First-principles data

Calculations on rocksalt europium monosulfide with DFT (r2SCAN) yield a unit cell volume (Z = 4) of 202.6 Å³.
With DFT-PBEsol, we obtain for Ag2CuSbSe4 (I-42m) a unit cell volume (Z = 2) of 400.1 Å³.
With DFT-PBE, we obtain for HfTi2IrSi4 (Pm) a unit cell volume (8 atoms) of 121.4 Å³.
Calculations on Ca2Ag7Zn (P-4m2) with DFT (r2SCAN) yield a unit cell volume of 212.7 Å³ and a number of atoms in the cell of 10.
Calculations on La2ScAlO6 (P-6m2) with r2SCAN+D3(BJ)-ATM yield a unit cell volume of 175.3 Å³ and a number of formula units Z of 1.
With hybrid DFT (HSE06), we obtain for CdZrAg (P63/mmc) a unit cell volume (6 atoms) of 119.2 Å³.
Calculations on NaZnAl2N3 (P21/c) with DFT (r2SCAN) yield a unit cell volume (56 atoms) of 644.0 Å³.
With r2SCAN+U, we obtain for AgNiF6 (P-1) a unit cell volume of 96.16 Å³ and a number of atoms in the cell of 8.
Calculations on Ti2RuCu (Fm-3m) with PET-OMat-S (machine-learned potential) yield a unit cell volume (Z = 4) of 233.9 Å³.
With r2SCAN+U, we obtain for NaLiNpBr6 (P-31c) a unit cell volume (18 atoms) of 559.3 Å³.
With r2SCANh, we obtain for Co2F7 (P1) a unit cell volume of 112.0 Å³, a number of formula units Z of 1 and a volume per atom of 12.45 Å³.
With r2SCAN+rVV10, we obtain for AgIn2Te4 (I-4) a unit cell volume (14 atoms) of 468.2 Å³.